Simulation summary

## TaNiGa (P-62m)
PBEsol results
volume of the conventional unit cell (Z = 3): 125.1 Å³
volume per atom: 13.90 Å³

## NiCuSn2 (P2_1/m)
PBEsol results
volume of the conventional unit cell: 134.2 Å³
number of formula units Z: 2

## Ag2SnCl6 (R-3)
HSE06 results
volume of the conventional unit cell (hexagonal axes, 27 atoms): 797.6 Å³

## ordered Hf0.5Ti0.5Se2 (Pc)
PBEsol results
volume of the conventional unit cell (12 atoms): 250.9 Å³

## Y6RhBr10 (P-1)
r2SCAN+rVV10 results
volume of the conventional unit cell (17 atoms): 522.6 Å³

## In2Te5 (diindium pentatelluride) (I4/m)
PET-OMat-S (machine-learned potential) results
volume of the conventional unit cell: 516.6 Å³
number of atoms in the cell: 14
volume per atom: 36.90 Å³

## CoAgAl (P3m1)
PBE results
volume of the conventional unit cell (Z = 1): 43.56 Å³

## Rh3Te2 (Cmcm)
PET-OMat-S (machine-learned potential) results
volume of the conventional unit cell (Z = 4): 365.7 Å³

## FrRbKNaOBr2 (Imm2)
PET-MAD-S 1.6+D3(BJ) (machine-learned potential) results
volume of the conventional unit cell (Z = 2): 449.5 Å³

## Li2GeS3 (lithium metathiogermanate) (Fdd2)
r2SCAN results
volume of the conventional unit cell (96 atoms): 1945 Å³
volume per atom: 20.26 Å³

## K2AgF3 (P-3m1)
LDA results
volume of the conventional unit cell: 94.74 Å³
number of atoms in the cell: 6

## Li3Hg2In3Se8 (P-4)
PBEsol results
volume of the conventional unit cell (Z = 1): 424.5 Å³

## enargite Cu3AsS4
PET-MAD-S 1.6 (machine-learned potential) results
volume of the conventional unit cell: 290.2 Å³
number of formula units Z: 2

## Y2Zr2O7 (yttrium zirconate) (P-1)
r2SCANh results
volume of the conventional unit cell (11 atoms): 143.8 Å³
volume per atom: 13.07 Å³

## InReS3 (P-1)
r2SCAN+rVV10 results
volume of the conventional unit cell (60 atoms): 1311 Å³

## CrRe2O2F7 (C2/c)
r2SCAN+U results
volume of the conventional unit cell (Z = 4): 620.6 Å³

## In2AlGaTe3Se (Cm)
LDA results
volume of the conventional unit cell: 448.8 Å³
number of formula units Z: 2

## clinopyroxene calcium magnesium metasilicate
r2SCAN+U results
volume of the conventional unit cell: 439.6 Å³
number of atoms in the cell: 40

## CaSe (P63/mmc)
r2SCAN results
volume of the conventional unit cell (Z = 2): 128.0 Å³
volume per atom: 32.00 Å³

## ordered Nb2Ge0.5Si0.5C (P-6m2)
r2SCAN results
volume of the conventional unit cell: 113.1 Å³
number of atoms in the cell: 8
volume per atom: 14.14 Å³

## ErHfZnSi2 (P4/mbm)
r2SCAN results
volume of the conventional unit cell (Z = 4): 357.8 Å³

## SiP (silicon phosphide) (R-3m)
PET-OMAD-S+D3(BJ) (machine-learned potential) results
volume of the conventional unit cell (hexagonal axes, 12 atoms): 224.3 Å³

## PtGa2Al6 (Immm)
r2SCAN results
volume of the conventional unit cell: 321.7 Å³
number of atoms in the cell: 18

## GdMg3N3 (P6_3/mmc)
r2SCAN results
volume of the conventional unit cell: 187.2 Å³
number of atoms in the cell: 14